According to Boltzmann equation in PET-MAD, on a structure that the potential relaxed and DFT didn't, Na<sub>2</sub>Th<sub>3</sub>As<sub>2</sub>O<sub>4</sub> (I4/mmm) (temperature: 300) has a share of the lattice thermal conductivity that is tunnelling between modes at 300 K by the Boltzmann equation in a learned potential of 4 %, a share of the heat-carrying phonons' scattering that is by four-phonon collisions at 300 K by the Boltzmann equation in a learned potential of 7 % and a free path beyond which half of the heat is carried at 300 K by the Boltzmann equation in a learned potential of 13.9 nm.

According to r2SCAN+rVV10, Cs<sub>2</sub>SnBrF<sub>5</sub>(100) surface (I4mm) has a surface energy of 0.2 J/m2.

At the r2SCAN+rVV10 level, Li2SnBi (Fm-3m) shows a least plasma energy over polarisations of 9.15 eV, a share of sunlight that a flat surface absorbs of 7 %, a plasmonic quality −ε1/ε2 at 800 nm of 5.84 and a ratio of the second-greatest to the greatest of the three principal plasma energies of 1.

At the HSE06@PBE level, CaAu<sub>2</sub>O<sub>4</sub> (I4<sub>1</sub>/a) shows a calculated smallest direct gap of 3.206 eV.

At the r2SCAN+rVV10 level, CsHgI3 (P21/c) shows a net moment of 0.0 μB/atom.

According to GGA-PBEsol, W<sub>2</sub>Al<sub>3</sub> (I4/mmm) has a density of states within about 0.2 eV of the Fermi level of 0.486 states/eV per atom, a shear modulus (Hill average) of 65.03 GPa, a Young's modulus (Hill average) of 172.2 GPa, an elastic constant C11 of 190.0 GPa, an elastic constant C12 of 165.7 GPa and an elastic constant C13 of 118.0 GPa.

At the r2SCAN+rVV10 level, AgTaCl<sub>7</sub> (P2<sub>1</sub>/m) shows a volume of 26 Å³/atom.

At the GGA-PBEsol level, AuCu3-type YIn<sub>3</sub> shows a lattice constant a of 4.565 Å, a density of 7.562 g/cm³, a mean distance to the nearest neighbour of 3.228 Å, a shortest distance from Y to its first shell of neighbours of 3.228 Å and a longest distance from Y to its first shell of neighbours of 3.228 Å. As measured, YIn3 (Pm-3m) has a = 4.594 Å (300 K, X-ray diffraction).

At the DFT-LDA level, TiNiGe half-Heusler shows a volume of 14 Å³/atom.

According to GGA-PBE, Ti<sub>2</sub>VB<sub>6</sub> (P6/mmm) has a bulk modulus of 263 GPa.

According to isotropic Eliashberg theory in r2SCAN, CaPdGeSi<sub>2</sub> (I4mm) has a superconducting temperature by isotropic Eliashberg theory in r2SCAN of 4.1 K.

According to r²SCAN, Zr<sub>2</sub>Br<sub>3</sub>Cl<sub>3</sub> (P-62m) has an electronic permittivity of 8.50.

According to r²SCAN, TaWMo<sub>2</sub> (Fm-3m) has a lowest optical phonon at the zone centre (negative if imaginary) of 165.7 cm⁻¹, an electron-phonon coupling constant λ of 0.241 and an electrons' mean free path at 300 K of 18.54 nm.

According to r²SCAN, TmIn<sub>2</sub> (Cmmm) (remark: 4f levels left out) has a calculated band gap of 0.0 eV.

According to optB86b-vdW, TlBiS<sub>2</sub> (P6<sub>3</sub>/mmc) has a net moment of 0.0 μB/atom.

At the GGA-PBEsol level, Cs3Pd6Se8 (Amm2) shows an energy of formation of -0.6 eV/atom.